Computed values

| crystal | space group | method | result |
|---|---|---|---|
| SrCl$_{2}$·2H$_{2}$O | C2/c | r2SCAN+rVV10 | V$_{zz}$(Sr) 4.21 ×10²¹ V/m²; EFG asymmetry parameter η at the Sr site 0.28; Sr quadrupolar coupling constant C$_{Q}$ (absolute value) 31.1 MHz; maximum strontium nuclear quadrupole resonance (NQR) frequency 5.15 MHz; V$_{zz}$(O) -12.8 ×10²¹ V/m²; EFG asymmetry parameter η at the O site 0.87 |
| Ca$_{2}$PdSn$_{8}$ | P4/mmm | r²SCAN | V$_{zz}$(Ca) 0.27 ×10²¹ V/m²; EFG asymmetry parameter η at the Ca site 0.00; Ca quadrupolar coupling constant C$_{Q}$ (absolute value) 0.264 MHz; maximum calcium nuclear quadrupole resonance (NQR) frequency 0.057 MHz |
| Ca3Rh2As2 | Pbcm | r²SCAN | V$_{zz}$(Rh) 13.5 ×10²¹ V/m²; EFG asymmetry parameter η at the Rh site 0.39 |
| Sc3SnSe2 | Immm | r²SCAN | V$_{zz}$(Sn) 2.56 ×10²¹ V/m²; EFG asymmetry parameter η at the Sn site 0.70; V$_{zz}$(Se) -1.00 ×10²¹ V/m²; EFG asymmetry parameter η at the Se site 0.09 |
| Ag$_{2}$SbSe$_{3}$ | Cmc2$_{1}$ | r2SCAN+rVV10 | V$_{zz}$(Ag) 5.29 ×10²¹ V/m²; EFG asymmetry parameter η at the Ag site 0.53; V$_{zz}$(Sb) -12.1 ×10²¹ V/m²; EFG asymmetry parameter η at the Sb site 0.08; Sb quadrupolar coupling constant C$_{Q}$ (absolute value) 159 MHz; maximum antimony nuclear quadrupole resonance (NQR) frequency 47.6 MHz |
| Ag$_{2}$AuSiSe$_{4}$ | I$\bar{4}$2m | r2SCAN+rVV10 | V$_{zz}$(Ag) -3.72 ×10²¹ V/m²; EFG asymmetry parameter η at the Ag site 0.00; V$_{zz}$(Si) 0.01 ×10²¹ V/m²; V$_{zz}$(Se) 19.7 ×10²¹ V/m²; EFG asymmetry parameter η at the Se site 0.80 |
| Y$_{3}$Co$_{2}$Sn$_{4}$ | C2/m | r²SCAN | V$_{zz}$(Co) -2.72 ×10²¹ V/m²; EFG asymmetry parameter η at the Co site 0.90; Co quadrupolar coupling constant C$_{Q}$ (absolute value) 27.6 MHz; maximum cobalt nuclear quadrupole resonance (NQR) frequency 5.40 MHz |
| PdGeTe4 | Cmc21 | r2SCAN+rVV10 | V$_{zz}$(Pd) 2.34 ×10²¹ V/m²; EFG asymmetry parameter η at the Pd site 0.48; Pd quadrupolar coupling constant C$_{Q}$ (absolute value) 37.3 MHz; maximum palladium nuclear quadrupole resonance (NQR) frequency 10.8 MHz; V$_{zz}$(Ge) -10.2 ×10²¹ V/m²; EFG asymmetry parameter η at the Ge site 0.30 |
| Eu$_{2}$RhAl$_{4}$Ge$_{2}$ | I4/mmm | r²SCAN | V$_{zz}$(Al) 3.19 ×10²¹ V/m²; EFG asymmetry parameter η at the Al site 0.65; Al quadrupolar coupling constant C$_{Q}$ (absolute value) 11.3 MHz; maximum aluminum nuclear quadrupole resonance (NQR) frequency 3.17 MHz; V$_{zz}$(Ge) -0.77 ×10²¹ V/m²; EFG asymmetry parameter η at the Ge site 0.00 |
| CoNi$_{4}$Ir$_{2}$ | C2/m | r²SCAN | V$_{zz}$(Co) 1.91 ×10²¹ V/m²; Co quadrupolar coupling constant C$_{Q}$ (absolute value) 19.4 MHz; maximum cobalt nuclear quadrupole resonance (NQR) frequency 4.16 MHz |
| KRhUS$_{3}$ | Cmcm | r²SCAN | V$_{zz}$(K) 1.11 ×10²¹ V/m²; EFG asymmetry parameter η at the K site 0.47; K quadrupolar coupling constant C$_{Q}$ (absolute value) 1.62 MHz; maximum potassium nuclear quadrupole resonance (NQR) frequency 0.837 MHz; V$_{zz}$(Rh) -11.3 ×10²¹ V/m²; EFG asymmetry parameter η at the Rh site 0.68 |
| Au$_{8}$ZnSn$_{2}$ | C2/m | r²SCAN | V$_{zz}$(Zn) -3.49 ×10²¹ V/m²; EFG asymmetry parameter η at the Zn site 0.28; Zn quadrupolar coupling constant C$_{Q}$ (absolute value) 10.3 MHz; maximum zinc nuclear quadrupole resonance (NQR) frequency 3.04 MHz; V$_{zz}$(Sn) 5.11 ×10²¹ V/m²; EFG asymmetry parameter η at the Sn site 0.87 |
| SrZn2O3 | Immm | r²SCAN | V$_{zz}$(Sr) 1.57 ×10²¹ V/m²; EFG asymmetry parameter η at the Sr site 0.02; Sr quadrupolar coupling constant C$_{Q}$ (absolute value) 11.5 MHz; maximum strontium nuclear quadrupole resonance (NQR) frequency 1.92 MHz; V$_{zz}$(Zn) -2.78 ×10²¹ V/m²; EFG asymmetry parameter η at the Zn site 0.65 |
| Cs$_{2}$TiS$_{3}$ | Cmcm | r2SCAN+rVV10 | V$_{zz}$(Cs) -5.92 ×10²¹ V/m²; EFG asymmetry parameter η at the Cs site 0.74; Cs quadrupolar coupling constant C$_{Q}$ (absolute value) 0.491 MHz; maximum cesium nuclear quadrupole resonance (NQR) frequency 0.099 MHz; V$_{zz}$(Ti) -1.26 ×10²¹ V/m²; EFG asymmetry parameter η at the Ti site 0.95 |
| Zr$_{3}$TaC$_{2}$N$_{2}$ | R$\bar{3}$m | r²SCAN | V$_{zz}$(Ta) -4.75 ×10²¹ V/m²; EFG asymmetry parameter η at the Ta site 0.00; Ta quadrupolar coupling constant C$_{Q}$ (absolute value) 364 MHz; maximum tantalum nuclear quadrupole resonance (NQR) frequency 78.1 MHz; V$_{zz}$(C) 0.06 ×10²¹ V/m²; EFG asymmetry parameter η at the C site 0.00 |
| Ruddlesden–Popper Ba$_{3}$Sn$_{2}$O$_{7}$ | - | r²SCAN | V$_{zz}$(Sn) -5.18 ×10²¹ V/m²; EFG asymmetry parameter η at the Sn site 0.00 |